- Zn2NH2F3 (space group C2): r²SCAN+rVV10 static dielectric constant 10.4
- Li4BH4Cl3 (space group P6_3cm): DFT-r2SCAN static dielectric constant 5.2